Calculated properties

| crystal | symmetry | system | theory | remark | result |
|---|---|---|---|---|---|
| amorphous Si68B17Al9Ba6 oxynitride with 21% N | - | - | r2SCAN+rVV10 | a learned potential made the glass | phonon contribution to the entropy at room temperature 1.67 k_B per atom; ZPVE 106 meV/atom |
| Nb2Pd | Fmmm | - | PBEsol+DMFT | - | Sommerfeld coefficient 5.280 mJ/(mol K²) |
| Ag₄Au₅Pd | No. 10 | - | PBEsol+DMFT | - | Sommerfeld coefficient 7.40 mJ/(mol K²) |
| RuPt2 | I4/mmm | (001) surface, 11.7 Å film | PBEsol+DMFT | - | Sommerfeld coefficient 9.747 mJ/(mol K²) |